Simulation summary

crystal & method & remark & result \\
\hline
In$_{0.5625}$Al$_{0.4375}$As$_{0.6875}$Sb$_{0.3125}$/gallium antimonide interface grown on GaSb(110) & HSE06 + spin-orbit coupling & - & conduction band offset E$_{c}$(GaSb) − E$_{c}$(In$_{0.5625}$Al$_{0.4375}$As$_{0.6875}$Sb$_{0.3125}$) 0.355 eV; valence band offset E$_{v}$(In$_{0.5625}$Al$_{0.4375}$As$_{0.6875}$Sb$_{0.3125}$) − E$_{v}$(GaSb) -0.544 eV; computed bandgap of In$_{0.5625}$Al$_{0.4375}$As$_{0.6875}$Sb$_{0.3125}$ 0.782 eV; computed bandgap of GaSb 0.593 eV \\
gallium arsenide/In$_{0.125}$Al$_{0.1875}$Ga$_{0.6875}$As$_{0.75}$P$_{0.25}$ interface grown on AlP$_{0.8125}$Sb$_{0.1875}$(110) & HSE06 + spin-orbit coupling & - & conduction band offset E$_{c}$(In$_{0.125}$Al$_{0.1875}$Ga$_{0.6875}$As$_{0.75}$P$_{0.25}$) − E$_{c}$(GaAs) 0.136 eV; valence band offset E$_{v}$(GaAs) − E$_{v}$(In$_{0.125}$Al$_{0.1875}$Ga$_{0.6875}$As$_{0.75}$P$_{0.25}$) 0.187 eV; computed bandgap of GaAs 1.38 eV; computed bandgap of In$_{0.125}$Al$_{0.1875}$Ga$_{0.6875}$As$_{0.75}$P$_{0.25}$ 1.70 eV \\
Si$_{0.0625}$Ge$_{0.84375}$Sn$_{0.09375}$/Zn$_{0.5625}$Cd$_{0.4375}$S$_{0.6875}$Se$_{0.3125}$ interface grown on Ge(110) & HSE06 + spin-orbit coupling & this method failed a lab check: barrier for electrons & conduction band offset E$_{c}$(Zn$_{0.5625}$Cd$_{0.4375}$S$_{0.6875}$Se$_{0.3125}$) − E$_{c}$(Si$_{0.0625}$Ge$_{0.84375}$Sn$_{0.09375}$) -0.090 eV \\
CaHf$_{0.5}$Sn$_{0.5}$O$_{3}$/CaHf$_{0.25}$Sn$_{0.75}$O$_{3}$ interface grown on SrTiO$_{3}$(001) & a dielectric-dependent hybrid + spin-orbit coupling & this method failed a lab check: barrier for electrons & conduction band offset E$_{c}$(CaHf$_{0.25}$Sn$_{0.75}$O$_{3}$) − E$_{c}$(CaHf$_{0.5}$Sn$_{0.5}$O$_{3}$) -1.21 eV \\
In0.4375Al0.3125Ga0.25As/InP on InP(001) & HSE06 + spin-orbit coupling & - & conduction band offset E$_{c}$(InP) − E$_{c}$(In$_{0.4375}$Al$_{0.3125}$Ga$_{0.25}$As) -0.020 eV; valence band offset E$_{v}$(In$_{0.4375}$Al$_{0.3125}$Ga$_{0.25}$As) − E$_{v}$(InP) 0.310 eV; computed bandgap of In$_{0.4375}$Al$_{0.3125}$Ga$_{0.25}$As 1.094 eV; computed bandgap of InP 1.384 eV \\
gallium arsenide/In$_{0.8125}$Ga$_{0.1875}$P interface grown on GaAs(110) & HSE06 + spin-orbit coupling & - & conduction band offset E$_{c}$(In$_{0.8125}$Ga$_{0.1875}$P) − E$_{c}$(GaAs) -0.0301 eV; valence band offset E$_{v}$(GaAs) − E$_{v}$(In$_{0.8125}$Ga$_{0.1875}$P) 0.290 eV; computed bandgap of GaAs 1.30 eV; computed bandgap of In$_{0.8125}$Ga$_{0.1875}$P 1.56 eV \\
GaAs$_{0.3125}$Sb$_{0.6875}$/AlAs$_{0.625}$Sb$_{0.375}$ interface grown on AlP$_{0.375}$Sb$_{0.625}$(001) & HSE06 + spin-orbit coupling & - & conduction band offset E$_{c}$(AlAs$_{0.625}$Sb$_{0.375}$) − E$_{c}$(GaAs$_{0.3125}$Sb$_{0.6875}$) 0.183 eV; valence band offset E$_{v}$(GaAs$_{0.3125}$Sb$_{0.6875}$) − E$_{v}$(AlAs$_{0.625}$Sb$_{0.375}$) 0.676 eV; computed bandgap of GaAs$_{0.3125}$Sb$_{0.6875}$ 0.643 eV; computed bandgap of AlAs$_{0.625}$Sb$_{0.375}$ 1.502 eV \\
GaAs$_{0.4375}$P$_{0.5}$Sb$_{0.0625}$/Al$_{0.8125}$Ga$_{0.1875}$As interface grown on GaAs(001) & HSE06 + spin-orbit coupling & - & conduction band offset E$_{c}$(Al$_{0.8125}$Ga$_{0.1875}$As) − E$_{c}$(GaAs$_{0.4375}$P$_{0.5}$Sb$_{0.0625}$) -0.044 eV; valence band offset E$_{v}$(GaAs$_{0.4375}$P$_{0.5}$Sb$_{0.0625}$) − E$_{v}$(Al$_{0.8125}$Ga$_{0.1875}$As) 0.396 eV; computed bandgap of GaAs$_{0.4375}$P$_{0.5}$Sb$_{0.0625}$ 1.615 eV; computed bandgap of Al$_{0.8125}$Ga$_{0.1875}$As 1.967 eV \\
In$_{0.75}$Ga$_{0.25}$As/Al$_{0.75}$Ga$_{0.25}$As$_{0.8125}$Sb$_{0.1875}$ interface grown on InP(001) & HSE06 + spin-orbit coupling & - & conduction band offset E$_{c}$(Al$_{0.75}$Ga$_{0.25}$As$_{0.8125}$Sb$_{0.1875}$) − E$_{c}$(In$_{0.75}$Ga$_{0.25}$As) 0.887 eV; valence band offset E$_{v}$(In$_{0.75}$Ga$_{0.25}$As) − E$_{v}$(Al$_{0.75}$Ga$_{0.25}$As$_{0.8125}$Sb$_{0.1875}$) 0.156 eV; computed bandgap of In$_{0.75}$Ga$_{0.25}$As 0.448 eV; computed bandgap of Al$_{0.75}$Ga$_{0.25}$As$_{0.8125}$Sb$_{0.1875}$ 1.491 eV \\
In$_{0.3125}$Ga$_{0.6875}$As/InAs$_{0.125}$P$_{0.875}$ interface grown on InP(001) & HSE06 + spin-orbit coupling & - & conduction band offset E$_{c}$(InAs$_{0.125}$P$_{0.875}$) − E$_{c}$(In$_{0.3125}$Ga$_{0.6875}$As) 0.223 eV; valence band offset E$_{v}$(In$_{0.3125}$Ga$_{0.6875}$As) − E$_{v}$(InAs$_{0.125}$P$_{0.875}$) 0.422 eV; computed bandgap of In$_{0.3125}$Ga$_{0.6875}$As 0.589 eV; computed bandgap of InAs$_{0.125}$P$_{0.875}$ 1.234 eV \\
InAs/In0.125Al0.0625Ga0.8125Sb on InAs(001) & HSE06 + spin-orbit coupling & - & conduction band offset E$_{c}$(In$_{0.125}$Al$_{0.0625}$Ga$_{0.8125}$Sb) − E$_{c}$(InAs) 0.890 eV; valence band offset E$_{v}$(InAs) − E$_{v}$(In$_{0.125}$Al$_{0.0625}$Ga$_{0.8125}$Sb) -0.635 eV; computed bandgap of InAs 0.300 eV; computed bandgap of In$_{0.125}$Al$_{0.0625}$Ga$_{0.8125}$Sb 0.555 eV \\
aluminum phosphide/In$_{0.0625}$Al$_{0.5625}$Ga$_{0.375}$P interface grown on Al$_{0.5}$Ga$_{0.5}$P(001) & HSE06 + spin-orbit coupling & - & conduction band offset E$_{c}$(In$_{0.0625}$Al$_{0.5625}$Ga$_{0.375}$P) − E$_{c}$(AlP) 0.259 eV; valence band offset E$_{v}$(AlP) − E$_{v}$(In$_{0.0625}$Al$_{0.5625}$Ga$_{0.375}$P) -0.296 eV; computed bandgap of AlP 2.23 eV; computed bandgap of In$_{0.0625}$Al$_{0.5625}$Ga$_{0.375}$P 2.19 eV \\
lanthanum yttrium oxide/PbZr$_{0.75}$Sn$_{0.25}$O$_{3}$ interface grown on PbZr$_{0.75}$Sn$_{0.25}$O$_{3}$(001) & a dielectric-dependent hybrid + spin-orbit coupling & this method failed a lab check: barrier for electrons & conduction band offset E$_{c}$(PbZr$_{0.75}$Sn$_{0.25}$O$_{3}$) − E$_{c}$(LaYO$_{3}$) -2.578 eV \\
In$_{0.4375}$Ga$_{0.5625}$As/Al$_{0.4375}$Ga$_{0.5625}$As interface grown on GaAs(110) & HSE06 + spin-orbit coupling & - & conduction band offset E$_{c}$(Al$_{0.4375}$Ga$_{0.5625}$As) − E$_{c}$(In$_{0.4375}$Ga$_{0.5625}$As) 0.656 eV; valence band offset E$_{v}$(In$_{0.4375}$Ga$_{0.5625}$As) − E$_{v}$(Al$_{0.4375}$Ga$_{0.5625}$As) 0.462 eV; computed bandgap of In$_{0.4375}$Ga$_{0.5625}$As 0.804 eV; computed bandgap of Al$_{0.4375}$Ga$_{0.5625}$As 1.92 eV \\
germanium/AlAs$_{0.4375}$P$_{0.4375}$Sb$_{0.125}$ interface grown on Ge(110) & HSE06 + spin-orbit coupling & this method failed a lab check: barrier for electrons & conduction band offset E$_{c}$(AlAs$_{0.4375}$P$_{0.4375}$Sb$_{0.125}$) − E$_{c}$(Ge) -0.127 eV \\
In$_{0.5625}$Ga$_{0.4375}$Sb/In$_{0.8125}$Al$_{0.1875}$As$_{0.3125}$Sb$_{0.6875}$ interface grown on InAs$_{0.625}$Sb$_{0.375}$(110) & HSE06 + spin-orbit coupling & - & conduction band offset E$_{c}$(In$_{0.8125}$Al$_{0.1875}$As$_{0.3125}$Sb$_{0.6875}$) − E$_{c}$(In$_{0.5625}$Ga$_{0.4375}$Sb) -0.117 eV; computed bandgap of In$_{0.8125}$Al$_{0.1875}$As$_{0.3125}$Sb$_{0.6875}$ 0.379 eV \\